rhombohedral Nb2Li3S4Cl [No. 166] by DFT-r2SCAN => conventional cell volume (hexagonal axes) 475.2 Å³, number of formula units Z 3
monoclinic MnCuRbF6 [No. 15] by r2SCAN+rVV10 => volume of the unit cell 532.1 Å³, number of atoms in the cell 36
rhombohedral AgNi [No. 166] by DFT-PBE => volume of the conventional unit cell (hexagonal axes) 86.47 Å³, number of atoms in the cell 6, volume per atom 14.41 Å³
Ti2PS [R3m] by DFT-r2SCAN => conventional cell volume (hexagonal axes) 185.3 Å³, number of atoms in the cell 12
orthorhombic GaPt2Y2 [No. 71] by DFT-r2SCAN => unit-cell volume (Z = 2) 206.5 Å³
hexagonal Nb2Ge [No. 189] by DFT-HSE06 => unit-cell volume 152.3 Å³, number of formula units Z 3
orthorhombic AlIr2Y2 [No. 71] by DFT-r2SCAN => cell volume (10 atoms) 201.7 Å³, volume per atom 20.17 Å³
orthorhombic NaKB2Te2O10 [No. 33] by DFT-r2SCAN => unit cell volume 752.6 Å³, number of formula units Z 4